At the r2SCAN level, SrAg$_{2}$Te$_{2}$ in P$\bar{3}$m1, No. 164 shows a volume of the conventional unit cell of 147.4 Å³ and a number of formula units Z of 1. At the r2SCAN+U level, Fe$_{3}$Cr$_{2}$V(PO$_{4}$)$_{6}$ in P1, No. 1 shows a volume of the conventional unit cell of 422.3 Å³ and a number of atoms in the cell of 36. According to GFN1-xTB (tight binding), Cu2ZnI3Cl in Cm has a volume of the conventional unit cell (14 atoms) of 427.2 Å³ and a volume per atom of 30.51 Å³. According to r2SCAN, Pd$_{5}$AuIn$_{3}$ in P6$_{3}$/mcm, No. 193 has a volume of the conventional unit cell (Z = 2) of 305.8 Å³. According to AM05, Sn$_{5}$SSe$_{4}$ in C2/m, No. 12 has a volume of the conventional unit cell of 516.9 Å³ and a number of formula units Z of 2. According to r2SCAN+D3(BJ), tungsten trisulphide in Pbcn, No. 60 has a volume of the conventional unit cell (32 atoms) of 765.1 Å³ and a volume per atom of 23.91 Å³. According to r2SCAN, Li5In4 in P-3m1 has a volume of the conventional unit cell of 173.7 Å³, a number of formula units Z of 1 and a volume per atom of 19.30 Å³. According to r2SCAN, CaPt$_{6}$B$_{4}$ in P$\bar{3}$m1, No. 164 has a volume of the conventional unit cell (Z = 1) of 170.3 Å³. According to r2SCAN+D4, YBiTe$_{3}$ in P2$_{1}$/m, No. 11 has a volume of the conventional unit cell of 356.1 Å³ and a number of atoms in the cell of 10. According to LDA, Al$_{2}$S$_{2}$Te in I4$_{1}$md, No. 109 has a volume of the conventional unit cell (Z = 4) of 479.2 Å³ and a volume per atom of 23.96 Å³. At the r2SCAN level, NbV$_{4}$B$_{6}$ in Cmmm, No. 65 shows a volume of the conventional unit cell of 199.8 Å³, a number of formula units Z of 2 and a volume per atom of 9.080 Å³. According to r2SCAN+rVV10, NaTl$_{3}$In$_{2}$Cl$_{6}$ in C2/m, No. 12 has a volume of the conventional unit cell (24 atoms) of 693.1 Å³ and a volume per atom of 28.88 Å³. At the EAM (force field) level, Cu$_{3}$Al$_{2}$ in R$\bar{3}$m, No. 166 shows a volume of the conventional unit cell (hexagonal axes) of 196.4 Å³ and a number of formula units Z of 3. According to PBE, GaCr$_{3}$Se$_{6}$ in P31m, No. 157 has a volume of the conventional unit cell of 233.5 Å³ and a number of atoms in the cell of 10. At the PBEsol level, BaHfAs$_{2}$O$_{8}$ in P$\bar{3}$m1, No. 164 shows a volume of the conventional unit cell (12 atoms) of 193.1 Å³. At the PBEsol level, ZnSiSb2 in P3m1 shows a volume of the conventional unit cell of 112.0 Å³ and a number of formula units Z of 1. According to r2SCAN, ZrSiB in P6$_{3}$/mmc, No. 194 has a volume of the conventional unit cell of 78.90 Å³ and a number of atoms in the cell of 6. According to r2SCAN, TiCuSn in P6$_{3}$/mmc, No. 194 has a volume of the conventional unit cell of 99.78 Å³ and a number of formula units Z of 2. At the PET-MAD-S 1.6 (machine-learned potential) level, Ga6Sb4AsP in Cm shows a volume of the conventional unit cell (Z = 2) of 629.2 Å³ and a volume per atom of 26.22 Å³. According to PBE, Ga$_{5}$AlN$_{6}$ in Cm, No. 8 has a volume of the conventional unit cell (24 atoms) of 277.7 Å³. According to PBE, Pb$_{6}$S$_{5}$Se in C2/m, No. 12 has a volume of the conventional unit cell of 657.8 Å³, a number of atoms in the cell of 24 and a volume per atom of 27.41 Å³. According to HSE06, CdHg3Bi4As4 in P3m1 has a volume of the conventional unit cell of 339.4 Å³ and a number of formula units Z of 1. According to PBEsol, AlVC$_{2}$ in R3m, No. 160 has a volume of the conventional unit cell (hexagonal axes) of 140.4 Å³ and a number of atoms in the cell of 12. According to PBEsol, IrMoO5 in Amm2 has a volume of the conventional unit cell (14 atoms) of 180.0 Å³ and a volume per atom of 12.86 Å³. At the r2SCAN level, Ni$_{5}$Rh$_{4}$Zn in C2/m, No. 12 shows a volume of the conventional unit cell of 245.8 Å³ and a number of formula units Z of 2. At the MS2 level, rocksalt titanium mononitride shows a volume of the conventional unit cell of 75.92 Å³, a number of atoms in the cell of 8 and a volume per atom of 9.490 Å³. According to PBEsol, Li2AuIn in F-43m has a volume of the conventional unit cell (Z = 4) of 266.8 Å³ and a volume per atom of 16.67 Å³. According to r2SCAN+U, Mn$_{2}$CrSbO$_{6}$ in P2$_{1}$, No. 4 has a volume of the conventional unit cell of 227.8 Å³ and a number of formula units Z of 2. At the MACE-MPA-0 (machine-learned potential) level, MgZnO$_{2}$ in R$\bar{3}$m, No. 166 shows a volume of the conventional unit cell (hexagonal axes) of 118.8 Å³ and a number of formula units Z of 3. At the r2SCAN level, Mg$_{6}$HfO$_{8}$ in Fm$\bar{3}$m, No. 225 shows a volume of the conventional unit cell (Z = 4) of 628.0 Å³. At the MACE-MPA-0 (machine-learned potential) level, FeCoB$_{2}$ in Pmc2$_{1}$, No. 26 shows a volume of the conventional unit cell (Z = 2) of 61.88 Å³. At the r2SCAN level, Er$_{3}$Pd$_{20}$P$_{6}$ in Fm$\bar{3}$m, No. 225 shows a volume of the conventional unit cell of 1795 Å³, a number of formula units Z of 4 and a volume per atom of 15.47 Å³.